Simulation summary

With r²SCAN+U, we obtain for the (101) face of tetragonal MgNiO2 in I4_1/amd (top layer MgO, then NiO, from the bulk band edges) a surface electron affinity (EA) of 1.2 eV.
With DFT (r2SCAN), we obtain for rhombohedral Sc2S3 in R-3c an incompressibility of 88 GPa.
With r²SCAN + spin-orbit coupling, we obtain for monoclinic Cs2Be2S3 in C2/c a spin-splitting energy ΔE (VB) of 0.00 meV, a VB spin-splitting coefficient α of 0.00 eV Å, a conduction-band spin splitting Δc of 0.00 meV and a spin-splitting parameter α of the conduction band of 0.00 eV Å.
With DFT (r2SCAN), we obtain for Y6P3SeS2 in C2/m an Y 4d projected DOS at the Fermi level (states/eV per Y atom) of 0.53, a P 3p projected DOS at the Fermi level (states/eV per P atom) of 0.070, a Se 4p projected DOS at the Fermi level (states/eV per Se atom) of 0.080 and a S 3p projected DOS at the Fermi level (states/eV per S atom) of 0.072.
Calculations on cubic Laves phase YIr2 with PBEsol + spin-orbit coupling yield a SC transition temperature (mu star = 0.10) of 4.9 K and a SC transition temperature (mu star = 0.16) of 2.6 K.
With hybrid DFT (HSE06), we obtain for Li incorporated on the Ca sublattice in monoclinic Ca3TeO6 in P2_1/c (Wyck. 2a, frac. coords. 0 0 0) (remark: further charges may be stable) a (1+/0) thermodynamic transition level above the valence band edge of 0.46 eV, a (1+/0) thermodynamic transition level below the conduction band edge of 4.99 eV, a (0/1-) thermodynamic transition level above the valence band edge of 0.74 eV and a (0/1-) thermodynamic transition level below the conduction band edge of 4.71 eV.
Calculations on the (010) surface of CN in Pnnm (13.2 Å film) with r²SCAN+D3(BJ) (remark: doubtful) yield a workfunction of 4.5 eV.
Calculations on Sn3Ta7O20 in C2/c with DFT (PBEsol) yield an incompressibility of 123 GPa.